DFT results

AuTeSe4 (C2/m) was studied in r2SCAN+rVV10 (remark: elastically unstable), where its elastic constant (C46) equals 9.5 GPa.
Within DFT-r2SCAN, CuPd5 (Cmmm, no. 65) (remark: metallic, and in good metals electrons carry most of the heat) is found to have a bulk over shear modulus of 3.32, a longitudinal sound speed of 4.65 km/s, a transverse sound speed of 2.16 km/s, a mean sound speed of 2.43 km/s, a Debye temperature of 297 K and a minimum lattice thermal conductivity of 0.84 W/(m K).
Within DFT-r2SCAN, BiMg14Si (P-6m2, no. 187) is found to have a states at the Fermi level of 0.37 per eV per atom.
the amorphous-SiO2/mostly crystalline HfO2 interface with a layer of gadolinium oxide was studied in DFT-r2SCAN (remark: a learned potential made the glass), where its threshold shift equals -0.396 V, its added thickness equals 2.645 Å and its energy per cation from its crystalline oxide equals -0.181 eV.
Within DFT-PBEsol, Ca5O6Sr (C2/m, no. 12) ((001)-plane biaxial strain: -0.5%) is found to have a lowest optical phonon at the zone centre (negative if imaginary) of 152.7 cm⁻¹, a mean electronic relative permittivity of 3.868 and a long-wavelength refractive index (mean over directions) of 1.967.
ordered Sr0.5Ca0.5S3 (C2, no. 5) was studied in r2SCAN + SOC, where its undoped conductivity over relaxation time (best conducting, 600 K) equals 1.7e-05 ×10¹⁸ per Ω m s, its undoped conductivity over relaxation time (best conducting, 900 K) equals 0.0024 ×10¹⁸ per Ω m s, its undoped conductivity over relaxation time (second, 600 K) equals 1.6e-05 ×10¹⁸ per Ω m s, its undoped conductivity over relaxation time (second, 900 K) equals 0.0021 ×10¹⁸ per Ω m s, its undoped conductivity over relaxation time (third, 600 K) equals 1.1e-05 ×10¹⁸ per Ω m s and its undoped conductivity over relaxation time (third, 900 K) equals 0.0015 ×10¹⁸ per Ω m s.
Within DFT-r2SCAN, Co4NiPt (Pmmm, no. 47) is found to have a sizes of spin moments (with spin-orbit coupling, Co) of 2.02 μB, a sizes of spin moments (with spin-orbit coupling, Ni) of 0.81 μB, a sizes of spin moments (with spin-orbit coupling, Pt) of 0.38 μB and a net spin moment (with spin-orbit coupling) of 8.68 μB per formula unit.
Within DFT-HSE06, RuP (C2/m) is found to have a computed band gap of 0.00 eV.
Within HSE06+D3, O6Se2Zr (P-3m1, no. 164) ((0001)-plane biaxial strain: +3%) (remark: doubtful: it relaxed to a cell whose proportions differ from the given one's by over 8%) is found to have a computed band gap of 5.34 eV.
BaGaSiSrZn2 (P3m1, no. 156) was studied in vdW-DF2, where its volume equals 28.8 Å³/atom.
Within vdW-DF3-opt2, a freestanding sheet of Nb2PdS4Se2 (C2/m, no. 12) (1L) is found to have a cleavage energy of 0.39 J/m2.
Within DFT-r2SCAN, Nb2Ta3Ti (Cmmm, no. 65) is found to have an elastic constant (C11) of 233 GPa, an elastic constant (C12) of 148 GPa, an elastic constant (C13) of 136 GPa, an elastic constant (C22) of 221 GPa, an elastic constant (C23) of 137 GPa and an elastic constant (C33) of 229 GPa.